DFT results

Q: What does HSE06 with spin-orbit coupling where it matters, at 300 K give for tetragonal AgAl3As2Te2 [P-4m2]?
A: The valence-band DOS effective mass m_d* from HSE06 is 1.14 m_e.